Computed values

Ta3Nb3Ru2 in I4mm by PET-OMAD-S (machine-learned potential) -> volume of the unit cell 264.0 Å³, number of formula units Z 2
GaAl3O6 in R3 by PET-MAD-S 1.6 (machine-learned potential) -> unit cell volume (hexagonal axes) 263.9 Å³, number of formula units Z 3